1. Ba3P2S8 [P-3m1, #164], n-type conduction: HSE06 with spin–orbit coupling highest power factor over relaxation time (300 K) 3.8 ×10¹⁰ W/(m K² s), highest power factor over relaxation time (600 K) 10 ×10¹⁰ W/(m K² s), highest power factor over relaxation time (900 K) 16 ×10¹⁰ W/(m K² s)
2. HoBi2O4Br [P4/mmm, #123], n-type conduction: r2SCAN with spin–orbit coupling highest power factor over relaxation time (300 K) 2.4 ×10¹⁰ W/(m K² s), highest power factor over relaxation time (600 K) 6.4 ×10¹⁰ W/(m K² s), highest power factor over relaxation time (900 K) 11 ×10¹⁰ W/(m K² s)
3. Mg3ZnO4 [Cmmm], electrons: HSE06 with spin–orbit coupling highest power factor over relaxation time (300 K) 2.4 ×10¹⁰ W/(m K² s), highest power factor over relaxation time (600 K) 6.6 ×10¹⁰ W/(m K² s), highest power factor over relaxation time (900 K) 12 ×10¹⁰ W/(m K² s)
4. SrLa4Al4TiO15 [Cmmm], electrons: r2SCAN with spin–orbit coupling highest power factor over relaxation time (300 K) 11 ×10¹⁰ W/(m K² s), highest power factor over relaxation time (600 K) 22 ×10¹⁰ W/(m K² s), highest power factor over relaxation time (900 K) 30 ×10¹⁰ W/(m K² s)
5. HfRuIrAl [F-43m, #216], p-type transport: HSE06 with spin–orbit coupling highest power factor over relaxation time (300 K) 3.9 ×10¹⁰ W/(m K² s), highest power factor over relaxation time (600 K) 12 ×10¹⁰ W/(m K² s), highest power factor over relaxation time (900 K) 28 ×10¹⁰ W/(m K² s)
6. Ba2Ta6O15(TeO3)2 [C2/m, #12], p-type transport: r2SCAN with spin–orbit coupling highest power factor over relaxation time (300 K) 12 ×10¹⁰ W/(m K² s), highest power factor over relaxation time (600 K) 19 ×10¹⁰ W/(m K² s), highest power factor over relaxation time (900 K) 20 ×10¹⁰ W/(m K² s)
7. ZrTi2Ni2Pd2As4 [Pm, #6], n-type conduction: HSE06 with spin–orbit coupling highest power factor over relaxation time (300 K) 3.5 ×10¹⁰ W/(m K² s), highest power factor over relaxation time (600 K) 8.0 ×10¹⁰ W/(m K² s), highest power factor over relaxation time (900 K) 6.7 ×10¹⁰ W/(m K² s)
8. Hg(OH)F [P212121, #19], p-type transport: r2SCAN with spin–orbit coupling highest power factor over relaxation time (300 K) 13 ×10¹⁰ W/(m K² s), highest power factor over relaxation time (600 K) 29 ×10¹⁰ W/(m K² s), highest power factor over relaxation time (900 K) 35 ×10¹⁰ W/(m K² s)
9. KAg2SbS4 [I-42m], holes: HSE06 with spin–orbit coupling highest power factor over relaxation time (300 K) 7.2 ×10¹⁰ W/(m K² s), highest power factor over relaxation time (600 K) 18 ×10¹⁰ W/(m K² s), highest power factor over relaxation time (900 K) 29 ×10¹⁰ W/(m K² s)
10. Ca2Ti2SnO8 [C2/m, #12], n-type conduction: r2SCAN with spin–orbit coupling highest power factor over relaxation time (300 K) 14 ×10¹⁰ W/(m K² s), highest power factor over relaxation time (600 K) 20 ×10¹⁰ W/(m K² s), highest power factor over relaxation time (900 K) 21 ×10¹⁰ W/(m K² s)
11. La3AgSiS7 [P63, #173], n-type conduction: HSE06 with spin–orbit coupling highest power factor over relaxation time (300 K) 7.3 ×10¹⁰ W/(m K² s), highest power factor over relaxation time (600 K) 13 ×10¹⁰ W/(m K² s), highest power factor over relaxation time (900 K) 17 ×10¹⁰ W/(m K² s)
12. BeSnAsP [Cc, #9], n-type conduction: r2SCAN with spin–orbit coupling (remark: The undoped crystal's own electrons and holes change the coefficient by 10 μV/K or more up to 10¹⁸ per cm³ at 900 K, and the second set's often at heavier doping and lower temperature too. Those values hang on the gap, and on giving electrons and holes the same relaxation time. r2SCAN usually makes a gap too narrow. HSE06 gives these bands a gap of 1.34 eV) highest power factor over relaxation time (with a coefficient of at least 100 microvolt per K, 300 K) 7.1 ×10¹⁰ W/(m K² s), highest power factor over relaxation time (with a coefficient of at least 100 microvolt per K, 600 K) 25 ×10¹⁰ W/(m K² s)
13. Mg(H2PO4)2·4H2O [P-1, #2], n-type conduction: HSE06 with spin–orbit coupling highest power factor over relaxation time (300 K) 3.0 ×10¹⁰ W/(m K² s), highest power factor over relaxation time (600 K) 8.2 ×10¹⁰ W/(m K² s), highest power factor over relaxation time (900 K) 15 ×10¹⁰ W/(m K² s)
14. Ba2SrMoO6 [I4/m], holes: HSE06 with spin–orbit coupling highest power factor over relaxation time (300 K) 23 ×10¹⁰ W/(m K² s), highest power factor over relaxation time (600 K) 25 ×10¹⁰ W/(m K² s), highest power factor over relaxation time (900 K) 28 ×10¹⁰ W/(m K² s)
15. alpha-LiErO2, n-type conduction: r2SCAN with spin–orbit coupling highest power factor over relaxation time (300 K) 2.9 ×10¹⁰ W/(m K² s), highest power factor over relaxation time (600 K) 9.3 ×10¹⁰ W/(m K² s), highest power factor over relaxation time (900 K) 21 ×10¹⁰ W/(m K² s)
16. Sn2S3 [P21/m, #11], p-type transport: r2SCAN with spin–orbit coupling (remark: The undoped crystal's own electrons and holes change the coefficient by 10 μV/K or more up to 10¹⁸ per cm³ at 600 K and up to 10¹⁹ at 900 K, and the second set's often at heavier doping and lower temperature too. Those values, of which some even have their sign reversed, hang on the gap, and on giving electrons and holes the same relaxation time. r2SCAN usually makes a gap too narrow. HSE06 gives these bands a gap of 0.95 eV) highest power factor over relaxation time (600 K) 15 ×10¹⁰ W/(m K² s), highest power factor over relaxation time (900 K) 26 ×10¹⁰ W/(m K² s)
17. TiSnO3 [P21/m], holes: r2SCAN with spin–orbit coupling highest power factor over relaxation time (300 K) 8.2 ×10¹⁰ W/(m K² s), highest power factor over relaxation time (600 K) 19 ×10¹⁰ W/(m K² s), highest power factor over relaxation time (900 K) 30 ×10¹⁰ W/(m K² s)
18. CaAl2Ge2 [P-3m1, #164], n-type conduction: r2SCAN with spin–orbit coupling (remark: The undoped crystal's own electrons and holes change the coefficient by 10 μV/K or more up to 10²⁰ per cm³ at 300 K, up to 10²⁰ at 600 K and up to 10²⁰ at 900 K, and the second set's often at heavier doping and lower temperature too. Those values hang on the overlap, and on giving electrons and holes the same relaxation time. r2SCAN can close a real gap. HSE06 gives these bands no gap) highest power factor over relaxation time (300 K) 11 ×10¹⁰ W/(m K² s), highest power factor over relaxation time (600 K) 36 ×10¹⁰ W/(m K² s), highest power factor over relaxation time (900 K) 66 ×10¹⁰ W/(m K² s)
19. SnTeSe4 [C2/m, #12], p-type transport: r2SCAN with spin–orbit coupling (remark: The undoped crystal's own electrons and holes change the coefficient by 10 μV/K or more up to 10¹⁸ per cm³ at 300 K, up to 10¹⁹ at 600 K and up to 10²⁰ at 900 K, and the second set's often at heavier doping and lower temperature too. Those values, of which some even have their sign reversed, hang on the gap, and on giving electrons and holes the same relaxation time. r2SCAN usually makes a gap too narrow. HSE06 gives these bands a gap of 0.47 eV) highest power factor over relaxation time (300 K) 13 ×10¹⁰ W/(m K² s), highest power factor over relaxation time (600 K) 36 ×10¹⁰ W/(m K² s), highest power factor over relaxation time (900 K) 57 ×10¹⁰ W/(m K² s)
20. Rh2(SO4)3 [R-3, #148], p-type transport: HSE06 with spin–orbit coupling (remark: The holes are so heavy that they may hop rather than move in bands, which the calculation assumes) highest power factor over relaxation time (300 K) 4.7 ×10¹⁰ W/(m K² s), highest power factor over relaxation time (600 K) 5.3 ×10¹⁰ W/(m K² s), highest power factor over relaxation time (900 K) 5.6 ×10¹⁰ W/(m K² s)
21. LaCuSnSe3 [P21/m, #11], n-type conduction: r2SCAN with spin–orbit coupling (remark: The undoped crystal's own electrons and holes change the coefficient by 10 μV/K or more up to 10¹⁸ per cm³ at 900 K, and the second set's often at heavier doping and lower temperature too. Those values hang on the gap, and on giving electrons and holes the same relaxation time. r2SCAN usually makes a gap too narrow) highest power factor over relaxation time (300 K) 4.8 ×10¹⁰ W/(m K² s), highest power factor over relaxation time (600 K) 11 ×10¹⁰ W/(m K² s), highest power factor over relaxation time (900 K) 17 ×10¹⁰ W/(m K² s)
22. Y6WO12 [R-3, #148], p-type transport: r2SCAN with spin–orbit coupling highest power factor over relaxation time (300 K) 19 ×10¹⁰ W/(m K² s), highest power factor over relaxation time (600 K) 21 ×10¹⁰ W/(m K² s), highest power factor over relaxation time (900 K) 20 ×10¹⁰ W/(m K² s)
23. AgCu2VSe4 [P-42m], electrons: r2SCAN with spin–orbit coupling (remark: The undoped crystal's own electrons and holes change the coefficient by 10 μV/K or more up to 10¹⁸ per cm³ at 600 K and up to 10¹⁹ at 900 K, and the second set's often at heavier doping and lower temperature too. Those values, of which some even have their sign reversed, hang on the gap, and on giving electrons and holes the same relaxation time. r2SCAN usually makes a gap too narrow. HSE06 gives these bands a gap of 1.59 eV) highest power factor over relaxation time (300 K) 12 ×10¹⁰ W/(m K² s), highest power factor over relaxation time (600 K) 23 ×10¹⁰ W/(m K² s), highest power factor over relaxation time (900 K) 28 ×10¹⁰ W/(m K² s)
24. cubic perovskite RbPbF3 [Pm-3m, #221], p-type transport: HSE06 with spin–orbit coupling highest power factor over relaxation time (300 K) 2.3 ×10¹⁰ W/(m K² s), highest power factor over relaxation time (600 K) 6.4 ×10¹⁰ W/(m K² s), highest power factor over relaxation time (900 K) 12 ×10¹⁰ W/(m K² s)